Computed values

formula, symmetry, theory, remark, result
Cd4ZnSSe4, "Imm2, no. 44", PBEsol, -, unit-cell volume (20 atoms) 526.0 Å³
ZrTiPd, "P4/mmm, no. 123", r2SCAN, -, unit-cell volume (Z = 2) 108.2 Å³
Ti2SiGeO8, I-4m2, SevenNet-l3i5+D3(BJ) (machine-learned potential), -, unit-cell volume 245.6 Å³; number of formula units Z 2; volume per atom 10.23 Å³
Dy4GaSbS9, "Aea2, no. 41", vdW-DF2, -, unit-cell volume (Z = 8) 2876 Å³; volume per atom 23.97 Å³
VZn2Ga, "P4/mmm, no. 123", r2SCAN, -, unit-cell volume 54.75 Å³; number of atoms in the cell 4
Re4Te7S, "Cm, no. 8", rev-vdW-DF2, -, unit-cell volume 577.8 Å³; number of formula units Z 2
spinel ZnGa2O4, Fd-3m, optB86b-vdW, -, unit-cell volume (56 atoms) 591.4 Å³
CsFeSi2O6, P1, r2SCAN+U, -, unit-cell volume (80 atoms) 1330 Å³; volume per atom 16.62 Å³
KNa5Si4B12, "P3m1, no. 156", r2SCAN+rVV10, -, unit-cell volume 310.2 Å³; number of atoms in the cell 22
SnF4, "I4/mmm, no. 139", r2SCAN+rVV10, -, unit-cell volume 126.6 Å³; number of atoms in the cell 10
Ba3FeRuZnO9, "P3m1, no. 156", r2SCAN, not the ground state, unit-cell volume 192.3 Å³; number of formula units Z 1
Sn3Si2, "R3m, no. 160", GFN1-xTB (tight binding), -, unit-cell volume (hexagonal axes) 860.1 Å³; number of formula units Z 6
Fe2TiO4, "Imma, no. 74", BLYP, -, unit-cell volume (Z = 4) 313.6 Å³
Co2PbGe2, "P-3m1, no. 164", SCAN+rVV10, -, unit-cell volume 78.33 Å³; number of atoms in the cell 5
FePSe, "P2_1/c, no. 14", r2SCAN, -, unit-cell volume 173.3 Å³; number of atoms in the cell 12
T1-phase NaNbO3, "Cmcm, no. 63", PBE, -, unit-cell volume (40 atoms) 486.4 Å³; volume per atom 12.16 Å³
AlBN2, "P3m1, no. 156", SevenNet-0 (machine-learned potential), -, unit-cell volume (4 atoms) 33.00 Å³
chalcopyrite ZnGeAs2, -, r2SCAN, -, unit-cell volume 360.4 Å³; number of formula units Z 4
ZrTiIr6, Fm-3m, PET-MAD-S 1.6 (machine-learned potential), -, unit-cell volume 476.8 Å³; number of formula units Z 4
Th5O8Se2, "I4/mmm, no. 139", r2SCAN, -, unit-cell volume 493.8 Å³; number of formula units Z 2; volume per atom 16.46 Å³
Al4P3As, "Pm, no. 6", PET-OMat-S (machine-learned potential), -, unit-cell volume (16 atoms) 344.0 Å³
NbMoMn3P5, C2221, r2SCAN+rVV10, -, unit-cell volume 586.4 Å³; number of atoms in the cell 40
Co7Ag, "Cm, no. 8", r2SCAN, -, unit-cell volume 184.6 Å³; number of atoms in the cell 16
NbFeAl, "Amm2, no. 38", r2SCAN, -, unit-cell volume 348.5 Å³; number of atoms in the cell 24; volume per atom 14.52 Å³